First-principles data

BaLaAl (space group Cmcm)
functional: r²SCAN
magnetic moment: 0.00 μB per atom

C6H14ClGdN10O7 (space group P-1)
functional: r2SCAN+rVV10
bulk modulus: 22 GPa

BeCo2Al6O12 (space group P-3m1)
functional: r2SCAN+U
bulk modulus: 216 GPa

Hf12O23 (space group P1)
functional: r²SCAN
electronic permittivity by r2SCAN: 4.18

P2Te3O11 (space group P21/c)
functional: r2SCAN shifted to the HSE06 gap
refractive index at long wavelengths: 1.92
electronic permittivity: 3.70
refractive index at 589 nm: 1.97
birefringence at long wavelengths: 0.101
birefringence at 589 nm: 0.115
Abbe number: 30

Al7As2Sb5 (space group R3m), -2% uniaxial strain parallel to [11-20]
functional: HSE
remark: without LO-TO splitting
highest zone-center phonon: 373 cm⁻¹

Rb2NaFeOF5 (space group I4mm)
functional: r2SCAN+U
quadrupole coupling size (O): 8.72 MHz
highest NQR line (O): 2.61 MHz

HfZr2Ni4Bi2Sb2 (space group I-42m), 121Sb Mössbauer spectrum
functional: r²SCAN
isomer shift against InSb (Sb): 2.26 mm/s
quadrupole coupling (Sb): 3.40 mm/s
field gradient Vzz (Sb): -7.76 ×10²¹ V/m²
field gradient's asymmetry (Sb): 0.78

Gd3SbO3 (space group C2/m)
functional: r²SCAN
density: 7.89 g/cm³
energy above competing phases: 13 meV/atom
cohesive energy: 6.34 eV/atom

Mg3In2Sn (space group Cmmm)
functional: r²SCAN
wavelength (dip in reflectance): 610 nm
reflectance (dip in reflectance): 64 %

CsMnHP3O10 (space group C2)
functional: r2SCAN+U
electrons per atom (filled shells, Cs 5p): 6.0
band centre from the valence band top (filled shells, Cs 5p): -6.18 eV
electrons per atom (filled shells, Mn 3d): 4.8
band centre from the valence band top (filled shells, Mn 3d): -3.57 eV
electrons per atom (filled shells, H 1s): 0.4
band centre from the valence band top (filled shells, H 1s): -8.06 eV

Mo2IrB2 (space group Pnnm)
functional: r²SCAN
mean Bader basin volume (Mo): 12.1 Å³
mean Bader basin volume (Ir): 16.6 Å³
mean Bader basin volume (B): 7.5 Å³

stannite-type copper cadmium tin sulfide, hole carriers
functional: HSE06 with spin–orbit coupling
highest power factor over relaxation time (300 K): 15 ×10¹⁰ W/(m K² s)
highest power factor over relaxation time (600 K): 41 ×10¹⁰ W/(m K² s)
highest power factor over relaxation time (900 K): 71 ×10¹⁰ W/(m K² s)

BaGd2PtO5 (space group P4/mbm)
functional: r²SCAN
hole mass (in the ab plane): 5.0 m_e
hole mass (along c): 1.1 m_e

film of magnesium silicon nitride (100) [Pna21] on lead zirconate (100) [Pbam]
functional: r2SCAN+rVV10
work of separation: 0.99 J/m²
shortest distance across: 1.68 Å
interface dipole: 0.29 eV

C8H14N4OS (space group P-1)
functional: r2SCAN+rVV10
bulk modulus: 12 GPa

Pd7Ag (space group Fm-3m)
functional: r²SCAN
magnetic moment: 0.25 μB per atom

magnesium selenate (MgSeO4) (space group Pnma), Cl dopant on an O site (Cl_O), 4c position, (x, y, z) = (0.12, 0.25, 0.79), μi fixed by equilibrium with the crystal's decomposition products
functional: r2SCAN with HSE06 band edges
remark: further charges may be stable
formation energy with Fermi level at valence band top (charge +1): 0.08 eV
formation energy with Fermi level at valence band top (charge 0): 3.16 eV
formation energy with Fermi level at valence band top (charge -1): 6.08 eV

SrAg2Al (space group R3m)
functional: vdW-DF-cx
formation energy: -0.20 eV per atom

palladium (001) on top of baddeleyite-structured hafnium oxide (001)
functional: r2SCAN+rVV10
remark: this method failed a lab check: a work of adhesion's change between two substrates
work of separation: 1.48 J/m²
work of adhesion (at most twice the metal's surface energy): 1.48 J/m²
contact angle: 107 degrees

Y4P3Sb (space group Cmmm), on the lattice of Y4As3Sb
functional: HSE
remark: without LO-TO splitting
highest zone-center phonon: 276 cm⁻¹

Ca2Ir5SnSi2 (space group P4/mbm)
functional: r²SCAN
electrons per atom (filled shells, Si 3p): 2.8
band centre from the Fermi level (filled shells, Si 3p): -4.85 eV

bismuth (01-12) [R-3m] deposited on potassium hexafluorosilicate (111) [Fm-3m]
functional: r2SCAN+rVV10 with HSE06 band edges
remark: this method failed a lab check: a barrier's change between two metals on one substrate
electron barrier: 4.19 eV
hole barrier: 6.01 eV

Sb(0001) on Mo-ended SrMoO3(001) (cubic perovskite structure)
functional: r2SCAN+rVV10
work of separation: 0.87 J/m²
contact angle: 0 degrees
spacing: 2.46 Å